First-principles data

MnNi3 (R-3m, no. 166) by DFT-PBEsol => cell volume (hexagonal axes) 129.2 Å³, number of atoms in the cell 12, volume per atom 10.77 Å³
CdMn2O4 (cadmium manganite) (Fddd, no. 70) by PBE+U => cell volume (Z = 8) 702.2 Å³, volume per atom 12.54 Å³
Rb2AgCuTe2 (P-6m2) by SevenNet-0 (machine-learned potential) => cell volume (Z = 1) 203.4 Å³
Pb2SnBeTe4 (C2/m, no. 12) by DFT-PBEsol => cell volume 460.5 Å³, number of atoms in the cell 16, volume per atom 28.78 Å³
Co3Cd4 (C2/m) by DFT-PBE => cell volume 239.4 Å³, number of atoms in the cell 14
Sr2In3Al (P3m1) by DFT-r2SCAN => cell volume 171.8 Å³, number of formula units Z 1
MnFe2Co3 (P4/mmm, no. 123) by PET-OMat-S (machine-learned potential) => cell volume (Z = 1) 69.92 Å³, volume per atom 11.65 Å³
NbTaSi2C4 (P3m1, no. 156) by r2SCAN+SOC => cell volume 98.42 Å³, number of formula units Z 1
Si5C3Ge2 (I-4m2, no. 119) by DFT-PBEsol => cell volume 276.0 Å³, number of atoms in the cell 20, volume per atom 13.80 Å³
SrNiCuSi (P-6m2, no. 187) by DFT-r2SCAN => cell volume (8 atoms) 151.0 Å³
Nd2Zr2O7 (neodymium zirconate) (Fd-3m, no. 227) by revPBE+D3 => cell volume 1228 Å³, number of formula units Z 8
AlInGa6Sb8 (F-43m) by PET-MAD-S 1.6 (machine-learned potential) => cell volume 1904 Å³, number of formula units Z 4
Ga4SnSb2Te (I-42m, no. 121) by HSE06+D3 => cell volume (16 atoms) 450.2 Å³
AuSb4P5 (P-1, no. 2) by r2SCAN+rVV10 => cell volume (80 atoms) 1921 Å³, volume per atom 24.01 Å³
ZrGeSi2O8 (Pm, no. 6) by DFT-PBE => cell volume (Z = 1) 115.7 Å³
IrCd4 (Ccce) by DFT-r2SCAN => cell volume 472.6 Å³, number of formula units Z 4, volume per atom 23.63 Å³